Calculated properties

According to r2SCAN, from the optical spectrum, S<sub>3</sub>Se<sub>3</sub>Ta<sub>2</sub> (Pm) has a Drude plasma frequency of 4.88 eV.

According to r2SCAN+rVV10, from the optical spectrum, NbSTa (P4/nmm) has a Drude plasma frequency of 3.31 eV.

At the r2SCAN+rVV10, from the optical spectrum level, TlPbTe2Cl2 (P4mm) shows a Drude plasma frequency of 5.32 eV.

According to PBEsol, from the optical spectrum, BaBiPt (P-6m2) (wavelength: 633, thickness: 10) has a Drude plasma frequency of 3.79 eV.